DFT results

| crystal | space group | theory | mean Se–neighbor distance (3 nearest neighbors) [Å] |
|---|---|---|---|
| Se8Sn2TaV | P2/m | r²SCAN+D3(BJ) | 2.643 |